First-principles data

Zn$_{2}$Au$_{4}$La (I4/mmm)
functional: r²SCAN
average volume per atom: 19.0 Å³/atom

In$_{2}$Mg$_{3}$Se$_{6}$ (Cc)
functional: r²SCAN
average volume per atom: 28.1 Å³/atom

GaIn$_{2}$PSb$_{2}$ (I$\bar{4}$m2)
functional: r²SCAN
average volume per atom: 29.8 Å³/atom

Ag2TiNbS4 (P3)
functional: r2SCAN+rVV10
average volume per atom: 18.6 Å³/atom

Ca2Ag3Ga (Cm)
functional: HSE
average volume per atom: 23.2 Å³/atom

Ni$_{3}$Pt$_{2}$ (I4/mmm)
functional: MEAM (force field)
average volume per atom: 12.7 Å³/atom

Cr$_{4}$MgS$_{8}$ (F$\bar{4}$3m)
functional: r²SCAN
average volume per atom: 18.8 Å³/atom

IrAg$_{3}$O$_{4}$ (P4$_{1}$22)
functional: r²SCAN
average volume per atom: 13.5 Å³/atom